Simulation summary

crystal & symmetry & functional & E above hull [meV atom⁻¹] & energy of cohesion [eV/atom] & density of states at the Fermi level [per eV per atom] & bare Sommerfeld coefficient [mJ/(mol K²)] & theoretical density [g/cm^3] \\
\hline
Zr-Cu compound Zr$_3$Cu$_2$ & I4/mmm, tetragonal & r2SCAN meta-GGA & 64 & 5.05 & 0.72 & 8.45 & 7.21 \\
VCoB$_3$ (vanadium cobalt boride) & Cmcm, orthorhombic & r2SCAN meta-GGA & 0.0 & 6.19 & 0.34 & 4.00 & 6.14 \\